Computed values

[WC] monoclinic Cd4PbS5 (C2/m, No. 12): unit cell volume = 419.1 Å³, number of atoms in the cell = 20
[r2SCAN+D3(BJ)] rhombohedral Se2Sn (R-3m, No. 166) (remark: doubtful): unit cell volume (hexagonal axes) = 240.5 Å³, number of formula units Z = 3
[r2SCAN+rVV10] monoclinic PtRh6 (C2/m, No. 12): unit cell volume (Z = 2) = 193.2 Å³
[GGA-PBEsol] cubic AgCl6FrKLa (F-43m, No. 216): unit cell volume (Z = 4) = 1258 Å³
[r2SCAN+rVV10] Ca3B2C4N4 (C2/m): unit cell volume = 372.3 Å³, number of formula units Z = 2, volume per atom = 14.32 Å³
[GGA-PBEsol] KYF4 (R-3m): unit cell volume (hexagonal axes) = 281.6 Å³, number of formula units Z = 3
[r²SCAN] tetragonal Ba3Lu2O6 (I4/mmm, No. 139): unit cell volume (22 atoms) = 395.6 Å³
[r²SCAN] Ba3Ir4Zn4 (I-43m): unit cell volume (22 atoms) = 493.2 Å³, volume per atom = 22.42 Å³
[HSE] tetragonal InPd4Pt4 (I4/mmm, No. 139): unit cell volume = 277.1 Å³, number of atoms in the cell = 18
[optB86b-vdW] hexagonal IrSi3 (P63mc, No. 186): unit cell volume (8 atoms) = 125.6 Å³
[GGA-PBEsol] orthorhombic CS2 (Ima2, No. 46): unit cell volume (24 atoms) = 456.3 Å³, volume per atom = 19.01 Å³
[GGA-PBEsol] orthorhombic Mg3O4Zn (Cmmm, No. 65): unit cell volume = 151.1 Å³, number of formula units Z = 2
[MACE-MPA-0 (machine-learned potential)] cubic AlCoCu (F-43m, No. 216): unit cell volume (12 atoms) = 171.0 Å³
[r²SCAN] CrPt2 (Cm) (remark: doubtful): unit cell volume = 182.0 Å³, number of atoms in the cell = 12
[PBE+D3] orthorhombic Al4PSb3 (Pmm2, No. 25): unit cell volume = 217.2 Å³, number of formula units Z = 1
[PET-OMat-S (machine-learned potential)] triclinic Co3Ge2MoSi2 (P1, No. 1): unit cell volume (Z = 1) = 102.8 Å³
[GGA-PBEsol] tetragonal Ag3Ni (P4/mmm, No. 123): unit cell volume (Z = 1) = 60.00 Å³
[GGA-PBEsol] hexagonal CHfNV (P-6m2, No. 187): unit cell volume (8 atoms) = 81.09 Å³
[PET-MAD-S 1.6 (machine-learned potential)] LaZrN2 (R-3m): unit cell volume (hexagonal axes) = 175.5 Å³, number of formula units Z = 3
[rSCAN] cubic AlPdZn (F-43m, No. 216): unit cell volume = 203.8 Å³, number of atoms in the cell = 12
[HSE] cubic IrMgTlZr (F-43m, No. 216): unit cell volume (Z = 4) = 290.0 Å³
[r²SCAN] tetragonal BaIrSn3 (I4mm, No. 107): unit cell volume = 266.7 Å³, number of atoms in the cell = 10, volume per atom = 26.67 Å³
[GGA-PBEsol] orthorhombic ordered In0.75Ga0.25P (Pmmm, No. 47): unit cell volume (8 atoms) = 159.5 Å³
[r²SCAN] hexagonal CoFe6Pt (P-6m2, No. 187) (remark: not the ground state): unit cell volume = 100.5 Å³, number of formula units Z = 1
[rev-vdW-DF2] trigonal Bi7ITe10 (P3m1, No. 156): unit cell volume (18 atoms) = 637.6 Å³, volume per atom = 35.42 Å³
[PET-MAD-S 1.6 (machine-learned potential)] monoclinic Al2Ga2NP3 (Cm, No. 8): unit cell volume = 560.5 Å³, number of atoms in the cell = 32
[PET-MAD-S 1.6+D3(BJ) (machine-learned potential)] cubic Al4As3Sb (P-43m, No. 215): unit cell volume = 193.1 Å³, number of formula units Z = 1
[r2SCAN+U] CoPd2HfO6 (C2/m): unit cell volume (40 atoms) = 454.8 Å³
[r²SCAN] trigonal Dy4O5Se (P-3m1, No. 164): unit cell volume (10 atoms) = 152.2 Å³, volume per atom = 15.22 Å³
[r2SCAN+D3(BJ)] tetragonal AlCaIr2Zr (I-4m2, No. 119): unit cell volume (Z = 2) = 199.2 Å³
[LDA] rhombohedral CdSnTe2 (R-3m, No. 166): unit cell volume (hexagonal axes) = 341.0 Å³, number of atoms in the cell = 12, volume per atom = 28.42 Å³
[r²SCAN] tetragonal CuPd2Sc3 (P4/mmm, No. 123): unit cell volume = 105.4 Å³, number of atoms in the cell = 6